Simulation summary

crystal & symmetry & functional & mean linear thermal expansion (1000 K) [ppm/K] & mean linear thermal expansion (1300 K) [ppm/K] \\
\hline
magnesium zinc selenide MgZn3Se4 & I-42m & r²SCAN & 8.1 & 8.2 \\